| crystal | space group | functional | result |
|---|---|---|---|
| Cu4VO5 | P1 | DFT-r2SCAN | unit cell volume (Z = 1) 118.9 Å³; volume per atom 11.89 Å³ |
| ZrPt5As | P4/mmm | PET-OMat-S (machine-learned potential) | unit cell volume (7 atoms) 118.4 Å³ |